First-principles data

Within r2SCAN+rVV10, half-Heusler YNiBi is found to have a unit-cell volume (Z = 4) of 264.7 Å³ and a volume per atom of 22.06 Å³.
MgZn₃S₄ in P3m1, #156 was studied in PBEsol, where its unit-cell volume equals 160.2 Å³ and its number of formula units Z equals 1.
Within MACE-MPA-0 (machine-learned potential), CoFe in Cmme, #67 is found to have a unit-cell volume of 92.54 Å³, a number of atoms in the cell of 8 and a volume per atom of 11.57 Å³.
Within r2SCAN, ScNb₂As in Cmcm, #63 is found to have a unit-cell volume (16 atoms) of 293.9 Å³.